{"formula": "Cs2PaSe3", "sg": "C2/m", "xc": "HSE06 hybrid DFT", "calculated band gap [eV]": 2.58}
{"formula": "Hf4ZnGa11", "sg": "P4mm, No. 99", "xc": "r2SCAN meta-GGA", "calculated band gap [eV]": 0.00}